Calculations on Mn₂Ga₅ in P4/mbm with r²SCAN yield a redness a* less yellowness b* of -6.6.

With r²SCAN, we obtain for V4W3Al in Im-3m a redness a* less yellowness b* of 4.7.